We ran r2SCAN+U on Fe(SeO3)2 (P21/c) and found that its mean Bader charge (Fe) is 2.02 e, its mean Bader charge (Se) is 2.12 e and its mean Bader charge (O) is -1.04 e.

We ran DFT (r2SCAN) on SbF3 (P212121) and found that its mean Bader charge (Sb) is 2.26 e and its mean Bader charge (F) is -0.75 e.